DFT results

Al2Zn4Zr3 (C2/m) / r2SCAN / calculated electronic band gap: 0.00 eV
Mo2SeTe3 (Pm) / rVV10 / bulk modulus K: 40 GPa
Cu2InBS4 (I-4), at 600 K / r2SCAN / a-axis lattice thermal conductivity of a single 100 nm grain: 1.5 W m-1 K-1 / grain-interior phonon thermal conductivity parallel to b at 100 nm grain size: 1.5 W m-1 K-1 / single-grain lattice thermal conductivity κl (c axis, 100 nm grain): 1.4 W m-1 K-1
VTaMo2Se8 (Pmm2) / HSE06+D3(BJ) / density of states within about 0.4 eV of the Fermi energy: 0.202 states/eV per atom / DOS spin polarization near EF: -19.45 % / largest atomic spin magnetic moment: 1.141 μ_B
C8H12Cl2N4Zn (P-1) / r2SCAN+rVV10 / calculated electronic band gap: 2.37 eV
hexaiododisilane (SiI3) (R-3) / r2SCAN+rVV10 / calculated direct gap Eg,dir with spin-orbit coupling included: 3.02 eV
CeH3S3O12 (P63) / r2SCAN+U / magnetic polarization J: 0.051 T
Au2Ir2Mg7 (P-1) / r2SCAN / enthalpy of formation: -0.39 eV per atom